Calculated properties

Crystal	Symmetry	Functional	Result
Rh5Pt4	I4/mmm, tetragonal	MACE-MPA-0 (machine-learned potential)	cell volume V 265.6 Å³; number of formula units Z 2; volume per atom 14.76 Å³
KRhSe2	R-3m, rhombohedral	MACE-MPA-0 (machine-learned potential)	cell volume (hexagonal axes) 284.8 Å³; number of atoms in the cell 12
LiIn2Ga	P4/mmm, tetragonal	DFT-r2SCAN	volume of the conventional unit cell (4 atoms) 82.52 Å³; volume per atom 20.63 Å³
HfNb3N4	Pmmm, orthorhombic	DFT-PBEsol	volume of the unit cell 85.56 Å³; number of formula units Z 1; volume per atom 10.70 Å³
Ta6MoW4Ru	Imm2, orthorhombic	MACE-MPA-0 (machine-learned potential)	cell volume V (Z = 2) 404.7 Å³
In2B3N3P2	I-4m2, tetragonal	rSCAN	volume of the conventional unit cell 261.4 Å³; number of atoms in the cell 20; volume per atom 13.07 Å³
Rh2HfSi	Cmcm, orthorhombic	DFT-r2SCAN	unit cell volume (Z = 4) 241.9 Å³
Ge3Te2O12	P213	DFT-HSE06	volume of the conventional unit cell 1013 Å³; number of atoms in the cell 68
CdZn3O4	Pmn21, orthorhombic	DFT-r2SCAN	unit cell volume 204.6 Å³; number of formula units Z 2
NaBa4Ge3S10Cl	P63, hexagonal	r2SCAN+rVV10	volume of the conventional unit cell 1012 Å³; number of formula units Z 2
CaBi2	Cmcm	DFT-r2SCAN	cell volume V 374.3 Å³; number of atoms in the cell 12
RhAl3	C2/c, monoclinic	DFT-PBEsol	conventional cell volume 232.9 Å³; number of atoms in the cell 16
BaTaBiO6	P312, trigonal	MS-PBEl	unit cell volume 154.4 Å³; number of atoms in the cell 9; volume per atom 17.16 Å³
AlCr3O6	R3, rhombohedral	r2SCAN+U	unit cell volume (hexagonal axes, Z = 3) 282.3 Å³
ZnNH (zinc imide)	Cc, monoclinic	DFT-r2SCAN	unit cell volume (Z = 4) 124.9 Å³; volume per atom 10.41 Å³
CoNiSi4	R-3m, rhombohedral	DFT-PBE	unit cell volume (hexagonal axes, Z = 6) 474.0 Å³
Mg2SnS4	Cmc21, orthorhombic	DFT-r2SCAN	conventional cell volume (28 atoms) 568.9 Å³
Ba3Mn2Ni4As6	Fmmm, orthorhombic	DFT-r2SCAN	volume of the unit cell (60 atoms) 1258 Å³; volume per atom 20.97 Å³
zinc-blende tantalum mononitride	F-43m, cubic	PW91	volume of the unit cell (Z = 4) 108.2 Å³; volume per atom 13.52 Å³
Hf2CS	R-3m, rhombohedral	DFT (LDA)	volume of the conventional unit cell (hexagonal axes, Z = 3) 172.2 Å³
RbNbTe2	P63/mmc, hexagonal	r2SCAN+rVV10	unit cell volume (Z = 2) 233.0 Å³
ZrMnGe	P-62m, hexagonal	DFT-PBE	unit cell volume 150.6 Å³; number of atoms in the cell 9
BaHCl3	P21/c, monoclinic	r2SCAN+rVV10	cell volume V (Z = 4) 508.0 Å³
Cs2N3I	P4/mbm, tetragonal	DFT-r2SCAN	unit cell volume (Z = 2) 366.4 Å³; volume per atom 30.54 Å³
NiIrCu12	P-1, triclinic	MACE-MPA-0 (machine-learned potential)	cell volume 170.1 Å³; number of formula units Z 1
AuCu4Ag	F-43m	DFT-PBEsol	unit cell volume 317.4 Å³; number of formula units Z 4
SnCSi6	P-42m, tetragonal	GFN1-xTB (tight binding)	cell volume V 157.7 Å³; number of atoms in the cell 8
Tl3SbTe3	R3m	HSEsol	unit cell volume (hexagonal axes, 21 atoms) 733.1 Å³
LaY3Rh3PtSbTe3	Amm2, orthorhombic	r2SCAN+rVV10	conventional cell volume 566.9 Å³; number of atoms in the cell 24; volume per atom 23.62 Å³
Ru2CoAl4	R-3m	LAK	unit cell volume (hexagonal axes) 304.3 Å³; number of atoms in the cell 21
Ta7Cr6	R-3m, rhombohedral	DFT-PBEsol	cell volume V (hexagonal axes, Z = 3) 579.4 Å³
Ti2Ni	I4/mmm, tetragonal	EAM (force field)	unit cell volume (6 atoms) 92.16 Å³; volume per atom 15.36 Å³